Calculated properties

r2SCAN with HSE06's shift run on amorphous Ti69Hf13Si13Sr5 oxide (remark: a learned potential made the glass) finished: computed Tauc gap = 4.20 eV, refractive index at 633 nm = 2.195
r2SCAN with HSE06's shift run on amorphous Hf–Lu–O–N (32.5 at.% Hf, 4.9 at.% Lu, 43.2 at.% O and 19.4 at.% N) (remark: a learned potential made the glass) finished: computed Tauc gap = 3.588 eV, refractive index at 633 nm = 2.314
r2SCAN with HSE06's shift run on amorphous Ge34Te34Se32 (remark: a learned potential made the glass; this method failed a lab check: Tauc gap, between like materials) finished: computed Tauc gap = 0.905 eV
r2SCAN with HSE06's shift run on amorphous Nb–Hf–Pb–O (20.7 at.% Nb, 7.1 at.% Hf, 3.1 at.% Pb and 69.1 at.% O) (remark: a learned potential made the glass) finished: computed Tauc gap = 4.164 eV, refractive index at 633 nm = 2.144
r2SCAN with HSE06's shift run on amorphous GaGeTeSe (atomic ratio Ga:Ge:Te:Se = 23:8:48:21) (remark: a learned potential made the glass; this method failed a lab check: Tauc gap, between like materials) finished: computed Tauc gap = 0.750 eV
r2SCAN with HSE06's shift run on amorphous In–Si–Ga–W–O (20.4 at.% In, 9.5 at.% Si, 3.6 at.% Ga, 2.9 at.% W and 63.6 at.% O) (remark: a learned potential made the glass) finished: computed Tauc gap = 3.589 eV, refractive index at 633 nm = 1.878
r2SCAN with HSE06's shift run on amorphous GeSeS (atomic ratio Ge:Se:S = 27:57:16) (remark: a learned potential made the glass; this method failed a lab check: Tauc gap, between like materials) finished: computed Tauc gap = 1.936 eV
r2SCAN with HSE06's shift run on amorphous silicon nitride (Si3N4) (remark: a learned potential made the glass) finished: computed Tauc gap = 4.43 eV, refractive index at 633 nm = 2.062
r2SCAN with HSE06's shift run on amorphous Hf–Y–O (20.1 at.% Hf, 15.8 at.% Y and 64 at.% O) (remark: a learned potential made the glass) finished: computed Tauc gap = 5.498 eV, refractive index at 633 nm = 2.044
r2SCAN with HSE06's shift run on amorphous Hf–La–O–N (28 at.% Hf, 9.8 at.% La, 45.4 at.% O and 16.8 at.% N) (remark: a learned potential made the glass) finished: computed Tauc gap = 3.67 eV, refractive index at 633 nm = 2.282
r2SCAN with HSE06's shift run on amorphous GaTeSe (atomic ratio Ga:Te:Se = 26:65:9) (remark: a learned potential made the glass; this method failed a lab check: Tauc gap, between like materials) finished: computed Tauc gap = 0.780 eV
r2SCAN with HSE06's shift run on amorphous Ta–Ti–Al–La–O (17.7 at.% Ta, 9.3 at.% Ti, 2.5 at.% Al, 1.6 at.% La and 68.9 at.% O) (remark: a learned potential made the glass) finished: computed Tauc gap = 4.323 eV, refractive index at 633 nm = 2.150
r2SCAN with HSE06's shift run on amorphous Hf–La–O–N (22.3 at.% Hf, 14.9 at.% La, 54.7 at.% O and 8.2 at.% N) (remark: a learned potential made the glass) finished: computed Tauc gap = 4.211 eV, refractive index at 633 nm = 2.167
r2SCAN with HSE06's shift run on amorphous Hf31Al28Ta21Si20 oxide (remark: a learned potential made the glass) finished: computed Tauc gap = 5.323 eV, refractive index at 633 nm = 1.852
r2SCAN with HSE06's shift run on amorphous Ta–Si–Nb–O (15.6 at.% Ta, 9.9 at.% Si, 4.5 at.% Nb and 70 at.% O) (remark: a learned potential made the glass) finished: computed Tauc gap = 4.63 eV, refractive index at 633 nm = 1.906
r2SCAN with HSE06's shift run on amorphous Si–Zr–B–O–N (28.6 at.% Si, 7.4 at.% Zr, 4.9 at.% B, 18.9 at.% O and 40.2 at.% N) (remark: a learned potential made the glass) finished: computed Tauc gap = 3.298 eV, refractive index at 633 nm = 2.022
r2SCAN with HSE06's shift run on amorphous Ta80Hf20 oxide (remark: a learned potential made the glass) finished: computed Tauc gap = 4.755 eV, refractive index at 633 nm = 2.086
r2SCAN with HSE06's shift run on amorphous GeSbTeSe (atomic ratio Ge:Sb:Te:Se = 33:21:23:23) (remark: a learned potential made the glass; this method failed a lab check: Tauc gap, between like materials) finished: computed Tauc gap = 0.538 eV
r2SCAN with HSE06's shift run on amorphous Y–Zr–Al–O (21 at.% Y, 9.5 at.% Zr, 7.6 at.% Al and 61.9 at.% O) (remark: a learned potential made the glass) finished: computed Tauc gap = 5.342 eV, refractive index at 633 nm = 1.970
r2SCAN with HSE06's shift run on amorphous B–Al–P–Si–O (17.9 at.% B, 10.8 at.% Al, 5.2 at.% P, 3.4 at.% Si and 62.8 at.% O) (remark: a learned potential made the glass) finished: computed Tauc gap = 7.391 eV, refractive index at 633 nm = 1.492
r2SCAN with HSE06's shift run on amorphous Si–Zr–O–N (33.9 at.% Si, 7.4 at.% Zr, 10.6 at.% O and 48.1 at.% N) (remark: a learned potential made the glass) finished: computed Tauc gap = 3.575 eV, refractive index at 633 nm = 2.104
r2SCAN with HSE06's shift run on amorphous SbTeSe (atomic ratio Sb:Te:Se = 38:34:28) (remark: a learned potential made the glass; this method failed a lab check: Tauc gap, between like materials) finished: computed Tauc gap = 0.971 eV
r2SCAN with HSE06's shift run on amorphous Ti–Ge–Pb–O (25.9 at.% Ti, 5.2 at.% Ge, 3.4 at.% Pb and 65.5 at.% O) (remark: a learned potential made the glass) finished: computed Tauc gap = 3.856 eV, refractive index at 633 nm = 2.312
r2SCAN with HSE06's shift run on amorphous Ta–Ba–Si–Zr–O (17 at.% Ta, 8.3 at.% Ba, 5.7 at.% Si, 2.3 at.% Zr and 66.7 at.% O) (remark: a learned potential made the glass) finished: computed Tauc gap = 5.036 eV, refractive index at 633 nm = 1.917